Compound  Symmetry  System  Theory  Maximum first-shell Ge–neighbour separation r_max [Å]  Average Poisson strain [%]
PbGe3Si  Imm2  -1.5% uniaxial strain along [010]  r2SCAN  2.676  0.372